- shandite Rh₃Tl₂S₂: r²SCAN+rVV10 conventional cell volume (hexagonal axes, 21 atoms) 388.3 Å³
- NiRu₂ (space group I4/mmm): GGA-PBEsol conventional cell volume 74.92 Å³, number of formula units Z 2, volume per atom 12.49 Å³
- NbCuRhAl (space group P4mm): PET-MAD-S 1.6 (machine-learned potential) conventional cell volume 56.98 Å³, number of atoms in the cell 4
- Ti₂Sn₂O₇ (space group C2/m): r²SCAN conventional cell volume 316.0 Å³, number of formula units Z 2